First-principles data

Within DFT-r2SCAN, Ni₂CaSi [P6₃/mmc] is found to have an electron-phonon interaction constant λel-ph of 0.34, a relative contribution of the three lowest phonon branches to λ of 19 %, a Tc of 0.00 K, a Tc (anisotropic) of 0.13 K, a phonon-enhanced Sommerfeld coefficient of 6.8 mJ/(K² mol of formula units) and a total DOS at the Fermi level (both spins) of 0.54 per eV per atom.
MgH₄C₄O₆ [I222] was studied in DFT-r2SCAN, where its elastic modulus c44 equals 29.9 GPa, its elastic modulus c55 equals 30.0 GPa and its elastic modulus c66 equals 34.6 GPa.